| crystal | space group | theory | result |
|---|---|---|---|
| monoclinic Tl3TiBr7 | Cm | r2SCAN+rVV10 | energy above the hull (EAH) 75 meV atom⁻¹; cohesive energy 3.12 eV per atom; density ρ 5.46 g/cm3; formation energy with SOC -1.045 eV per atom |
| orthorhombic CaMg14CrO16 | Pmmm | r2SCAN+U | energy above the hull (EAH) 70 meV atom⁻¹; density ρ 3.67 g/cm3 |
| trigonal LiURuO6 | P-31c | r2SCAN | energy above the hull (EAH) 29 meV atom⁻¹; cohesive energy 5.61 eV per atom; density ρ 7.17 g/cm3; formation energy with SOC -2.266 eV per atom |
| trigonal NaMnAlF6 | P-31c | r2SCAN+U | energy above the hull (EAH) 18 meV atom⁻¹; density ρ 3.48 g/cm3 |
| SrMg2Bi2 | C2/m | r2SCAN+rVV10 | energy above the hull (EAH) 89 meV atom⁻¹; cohesive energy 2.80 eV per atom; density ρ 5.85 g/cm3; formation energy with SOC -0.637 eV per atom |
| cubic Fr2AgPuBr6 | Fm-3m | r2SCAN+U | energy above the hull (EAH) 0.0 meV atom⁻¹; density ρ 5.66 g/cm3 |
| FeSn3Se | Pm-3m | r2SCAN | energy above the hull (EAH) 220 meV atom⁻¹; cohesive energy 3.36 eV per atom; density ρ 6.99 g/cm3; formation energy with SOC 0.041 eV per atom |
| triclinic Rb2(C6HO4Cl2)2(C6H2O4Cl2)·6H2O | P-1 | r2SCAN+rVV10 | energy above the hull (EAH) 216 meV atom⁻¹; cohesive energy 4.73 eV per atom; density ρ 2.22 g/cm3 |